Simulation summary

compound, space group, theory, result
Ag₃RuSc₄, P4/mmm, DFT (r2SCAN), unit cell volume (8 atoms) 152.3 Å³; volume per atom 19.03 Å³
tetraphosphorus nonasulfide (P₄S₉), P2₁/c, r2SCAN+rVV10, unit cell volume 1297 Å³; number of atoms in the cell 52
rubidium fluoroborate (RbBF₄), Cmcm, DFT (r2SCAN), unit cell volume (Z = 4) 432.2 Å³
cobalt triantimonide skutterudite, -, r2SCAN+rVV10, unit cell volume (32 atoms) 733.9 Å³
GeSSe, P3m1, r2SCAN+D3(BJ), unit cell volume 63.80 Å³; number of atoms in the cell 3
MoCo3, Pmmn, SevenNet-0 (machine-learned potential), unit cell volume 92.80 Å³; number of atoms in the cell 8
RhNi₂H₃, I4/mmm, DFT (r2SCAN), unit cell volume 83.28 Å³; number of atoms in the cell 12
IrSeI, C2/m, optB86b-vdW, unit cell volume 300.5 Å³; number of atoms in the cell 12